formula  space group  theory  remark  result
SrTiVO5  C2/c  r²SCAN+U  -  total magnetic moment per formula unit 1.00 μB
Cd3Al2Se6  #146  r2SCAN  -  magnetic moment 0.00 μB/formula unit
CdNi2  Pnma  HSE12s  doubtful: the cell isn't fully relaxed; another spin order may be lower  net magnetic moment 2.00 μB/formula unit
potassium hexahydridoplatinate (K2PtH6)  #225  PBE  -  net moment 0.00 μB/formula unit
Li4Ag2In  #10  r²SCAN+rVV10  -  total spin moment per formula unit 0.00 μB
Mg8Sc15InO32  R-3m  r²SCAN0  -  net magnetic moment 0.00 μB per formula unit
Hg3TeI4  #9  r²SCAN+rVV10  -  net moment per formula unit 0.00 μB
PdPt17S36  #10  r²SCAN+rVV10  -  net magnetic moment 0.00 μB/formula unit
TlRuO3  #148  HSE06  -  total spin moment per formula unit 0.00 μB
MgHg  #221  PBE  -  total spin moment 0.00 μB per formula unit
Sr3Bi2O6  #161  r²SCANh  -  total spin moment per formula unit 0.00 μB
YMoGe  P4/nmm  r²SCAN+rVV10  -  net magnetic moment per f.u. 0.38 Bohr magnetons
Zr5CuIn3  #189  r2SCAN  -  net magnetic moment 0.00 μB per formula unit
Hf3TaVSi3N  #162  r2SCAN  the magnetic order is undecided  magnetic moment per formula unit 0.22 μB
Zr5Hg2In  #139  r2SCAN  -  net magnetic moment 0.00 μB/formula unit
Mn2VS4  #12  HSE06  -  net magnetic moment 8.99 μB/formula unit